Simulation summary

Na2PtH2 [I4/mmm] | r2SCAN meta-GGA | formation energy relative to the convex hull 2 meV/atom | atomisation energy per atom 2.88 eV per atom | electronic DOS g(EF) 0.05 per eV per atom | bare electronic specific heat coefficient γ 0.60 mJ/(mol K²) | density 5.69 g/cm³ | E_form (SOC) -0.354 eV per atom